Q: What does r2SCAN give for tetragonal Cd$_{2}$GeSe$_{4}$ (No. 82)?
A: The lowest optical phonon at the zone centre (negative if imaginary) is 53.57 cm⁻¹.